Calculated properties

r2SCAN gives monoclinic Y$_{3}$Al$_{2}$Si$_{4}$ [C2/m, monoclinic] a mean atoms-in-molecules (AIM) basin volume for Y of 16.1 Å^3, a mean atoms-in-molecules (AIM) basin volume for Al of 11.8 Å^3 and a mean atoms-in-molecules (AIM) basin volume for Si of 26.4 Å^3.
r2SCAN+D4 gives hexagonal WSi$_{2}$ [P6$_{3}$/mmc, hexagonal] an enthalpy of formation of 0.0 eV atom⁻¹. As measured, WSi2 (tetragonal, I4/mmm) has a formation enthalpy of -92.9 kJ/mol.
r2SCAN gives tetragonal CaTiIr [P4/nmm, tetragonal] an enthalpy of formation of -0.6 eV atom⁻¹.
HSE06 gives the (100) surface of BaAl2S4 [I422] (15.3 Å film) a surface ionisation energy of 6.9 eV.
HSE06 with spin-orbit coupling predicts that monoclinic RbAuI$_{3}$ [C2/m, monoclinic] (structure relaxed with r2SCAN+rVV10) has a theoretical lowest direct bandgap of 0.91 eV.
r2SCAN predicts that monoclinic Rb$_{3}$K$_{2}$TeO$_{6}$ [C2/m, monoclinic] has an O-site μ$_{spin}$ magnitude (incl. SOC) of 0.15 Bohr magnetons and a total spin magnetization with SOC of 1.00 μB per formula unit.
r2SCAN with HSE06 band edges predicts that Al on Mg's site in CuMgVO4 [Cmcm] (remark: further charges may be stable) has a (+/0) thermodynamic transition level above the valence band edge of 1.95 eV and a (+/0) thermodynamic transition level below the conduction band edge of 0.69 eV.
r2SCAN predicts that orthorhombic BaRuZn$_{3}$ [Imma, orthorhombic] has a Ba 5p electron count per atom (filled states) of 6.0, a barium 5p band centre (filled states only, Fermi level at zero) of -13.91 eV, a Ru 4d electron count per atom (filled states) of 8.2, a ruthenium 4d band centre (filled states only, Fermi level at zero) of -1.62 eV, a Zn 3d electron count per atom (filled states) of 10 and a zinc 3d band centre (filled states only, Fermi level at zero) of -7.05 eV.
r2SCAN with HSE06 band edges predicts that Cl on the Se site in monoclinic RuPSe [P2$_{1}$/c, monoclinic] (growth conditions giving the lowest defect formation energy) has an energy of formation for net charge +1 with the electron chemical potential at the VBM of 0.89 eV, an energy of formation for net charge 0 with the electron chemical potential at the VBM of 1.34 eV and an energy of formation for net charge -1 with the electron chemical potential at the VBM of 2.05 eV.
r2SCAN predicts that orthorhombic Eu$_{2}$TiO$_{5}$ [Pnma, orthorhombic] (300 K) has a lattice heat conductivity of 6.1 W/m·K, a lattice thermal conductivity κ$_{pure}$ of isotopically pure material of 6.1 W/m·K, a lattice thermal conductivity κ$_{L}$ for 100 nm grains of 3.6 W/m·K, a lattice thermal diffusivity α$_{L}$ of 2.6 mm²/s, a volumetric heat capacity at constant volume of 2.34 MJ/(m³ K) and a heat-capacity-weighted anharmonic phonon linewidth as a percentage of frequency of 2.1.
PBEsol predicts that RuFe2ZnC [P4/mmm] has an enthalpy of formation of 0.0 eV atom⁻¹.
r2SCAN+rVV10 gives monoclinic C$_{4}$H$_{9}$N [P2$_{1}$/c, monoclinic] an E_above_hull of 102 meV atom⁻¹, a cohesive energy of 4.19 eV atom⁻¹ and a ρ of 1.14 g/cm³.
HSE06 predicts that As vacancy in As2SO6 [P21212] (remark: further charges may be stable) has a (+/-) thermodynamic transition level above the valence band edge of 1.27 eV, a (+/-) thermodynamic transition level below the conduction band edge of 4.53 eV, a (-/3-) thermodynamic transition level above the valence band edge of 2.37 eV and a (-/3-) thermodynamic transition level below the conduction band edge of 3.42 eV.
r2SCAN+rVV10 shifted to the HSE06 gap predicts that monoclinic (H$_{3}$O)UO$_{2}$(HSeO$_{3}$)(SeO$_{4}$) [P2$_{1}$/c, monoclinic] has a threshold energy for direct absorption of 1 per micrometer of 4.52 eV, a theoretical blueshift of the absorption onset from the bandgap of 0.05 eV, a threshold energy for direct absorption of 10 per micrometer of 4.77 eV, an absorption coefficient at 589 nm from direct transitions of 0.00 per μm and a theoretical maximum power conversion efficiency of a 0.5 μm thick solar cell from direct absorption of 0.0 %.
r2SCAN+SOC predicts that cubic Li$_{2}$IrGa [F$\bar{4}$3m, cubic] (remark: The undoped crystal's own electrons and holes change the coefficient by 10 μV/K or more up to 10²¹ per cm³ at 300 K, up to 10²¹ at 600 K and up to 10²¹ at 900 K, and the second set's often at heavier doping and lower temperature too. Those values, of which some even have their sign reversed, hang on the overlap, and on giving electrons and holes the same relaxation time. HSE06 gives these bands no gap) has an intrinsic thermopower at 300 K of -5 μV/K, an intrinsic thermopower at 600 K of -9 μV/K and an intrinsic thermopower at 900 K of -13 μV/K.
r2SCAN gives orthorhombic IrPtSi$_{2}$ [Pmc2$_{1}$, orthorhombic] a 450 nm reflectance of 44 %, a 550 nm reflectance of 42 %, a 633 nm reflectance of 40 % and a 650 nm reflectance of 40 %.